Computed values

| Formula | Symmetry | Theory | Result |
|---|---|---|---|
| Cd2MgSe3 | Imm2 | r2SCAN | cell volume V (12 atoms) 335.3 Å³ |
| NbHfC2 | P-6m2 | PBE | unit cell volume (Z = 1) 47.40 Å³ |
| tetragonal Zr2Cu | - | EAM (force field) | conventional cell volume 118.7 Å³; number of atoms in the cell 6 |
| Ta5N3 | P321 | r2SCAN | conventional cell volume 913.0 Å³; number of atoms in the cell 72 |
| USrON2 | Imma | r2SCAN | unit cell volume (Z = 4) 303.4 Å³ |
| InPdAu4 | C2/m | SOGGA | unit cell volume (Z = 2) 201.8 Å³; volume per atom 16.82 Å³ |
| Be2PN3 | Cc | r2SCAN | unit cell volume 186.7 Å³; number of formula units Z 4; volume per atom 7.780 Å³ |
| spinel Ga2CdO4 | Fd-3m | MACE-MPA-0+D3(BJ) (machine-learned potential) | volume of the conventional unit cell 652.0 Å³; number of formula units Z 8 |
| ThRu2Ge2 | I4/mmm | AM05 | unit-cell volume 178.3 Å³; number of atoms in the cell 10 |
| KCu2NbS4 | Ama2 | PBE | volume of the unit cell (Z = 4) 784.6 Å³; volume per atom 24.52 Å³ |
| NbTi5N6 | P-3m1 | HSE06 | cell volume 114.1 Å³; number of formula units Z 1 |
| Ga2InN3 | P3m1 | PET-OMat-S (machine-learned potential) | cell volume V (12 atoms) 158.0 Å³ |
| Ag2Au3In5Ni2 | Imm2 | r2SCAN | unit cell volume 438.7 Å³; number of formula units Z 2; volume per atom 18.28 Å³ |
| tetragonal BaO2 | - | PBE | cell volume 101.9 Å³; number of formula units Z 2 |
| ZnMgO2 | R-3m | PBE | volume of the conventional unit cell (hexagonal axes, 12 atoms) 118.7 Å³ |
| RhCaO6Cl | P312 | PBEsol | cell volume 104.3 Å³; number of formula units Z 1 |
| Nb2AsP | Cc | r2SCAN | unit-cell volume 535.6 Å³; number of formula units Z 8 |
| Mo2BC | Cmcm | BEEF-vdW | cell volume V 167.0 Å³; number of formula units Z 4; volume per atom 10.44 Å³ |
| Pb2SrO2Br2 | P-1 | r2SCAN+rVV10 | volume of the unit cell 177.9 Å³; number of formula units Z 1; volume per atom 25.41 Å³ |
| Zr4CdGa | I422 | r2SCAN | cell volume (Z = 2) 257.0 Å³ |
| CuLiS | P63/mmc | SCAN | cell volume V 87.99 Å³; number of atoms in the cell 6; volume per atom 14.67 Å³ |
| zinc-blende GaAs | - | RPBE | unit cell volume 195.9 Å³; number of atoms in the cell 8 |
| MgSn2Te3 | P-3m1 | BLYP | unit cell volume 201.1 Å³; number of atoms in the cell 6 |
| RhNiNaF6 | P42nm | PBE+U | unit cell volume (18 atoms) 227.0 Å³ |
| Bi3BaGe3As5O24 | P3 | HSE06 | cell volume (36 atoms) 442.1 Å³ |
| SnSiO4 | C2/c | PBEsol | cell volume (24 atoms) 431.9 Å³; volume per atom 18.00 Å³ |
| Al3As2P | Cmc21 | MACE-MPA-0 (machine-learned potential) | volume of the unit cell (Z = 4) 542.4 Å³; volume per atom 22.60 Å³ |
| Mg2CdZnTe4 | Cm | PBEsol | unit-cell volume 511.5 Å³; number of atoms in the cell 16 |
| Co2ZrY2 | Immm | r2SCAN | unit-cell volume 207.0 Å³; number of atoms in the cell 10; volume per atom 20.70 Å³ |
| EuZn5Ga | P63/mmc | PBE+U | volume of the unit cell 512.4 Å³; number of formula units Z 4; volume per atom 18.30 Å³ |
| Al4Au5RhFe2 | I4/mmm | MACE-MPA-0 (machine-learned potential) | unit cell volume 369.2 Å³; number of atoms in the cell 24 |
| Nb5Hf | Cmmm | r2SCAN | volume of the unit cell 224.0 Å³; number of formula units Z 2 |